Computed values

According to HSE06, ScCoGe (Pnma, no. 62) has a unit-cell volume of 196.4 Å³ and a number of atoms in the cell of 12.

At the r2SCAN+rVV10 level, Sr4NCl5 (C2/m, no. 12) shows a unit cell volume (20 atoms) of 553.8 Å³ and a volume per atom of 27.69 Å³.

According to PBEsol, MnFe2Ni2 (C2/m, no. 12) (remark: doubtful) has a cell volume of 103.2 Å³, a number of atoms in the cell of 10 and a volume per atom of 10.32 Å³.

According to PET-MAD-S 1.6 (machine-learned potential), Y6RuSb2 (P-62m, no. 189) has a volume of the unit cell (Z = 1) of 245.9 Å³.

According to r2SCAN+rVV10, Ag4NiTe4 (P21/c, no. 14) has a unit cell volume of 415.8 Å³ and a number of formula units Z of 2.

According to r²SCAN, CaFe6As4 (P-6m2, no. 187) has a cell volume V of 166.9 Å³ and a number of atoms in the cell of 11.

According to PBEsol, Ba2HfTe4 (I4/mmm, no. 139) has a volume of the unit cell of 519.4 Å³ and a number of atoms in the cell of 14.

At the GFN1-xTB (tight binding) level, SnSi4C5 (P3m1, no. 156) shows a unit cell volume of 116.5 Å³ and a number of atoms in the cell of 10.

According to HSE06, Li2BaO2 (P-3m1, no. 164) has a unit cell volume (5 atoms) of 68.62 Å³.

According to BEEF-vdW, RhCu2Al3 (P-3m1, no. 164) has a unit cell volume of 81.19 Å³ and a number of atoms in the cell of 6.

At the r²SCAN level, ErMnSi (Pnma, no. 62) shows a cell volume of 222.1 Å³ and a number of formula units Z of 4.

At the PET-MAD-S 1.6 (machine-learned potential) level, zinc-blende CdS (F-43m) shows a conventional cell volume of 202.9 Å³ and a number of atoms in the cell of 8.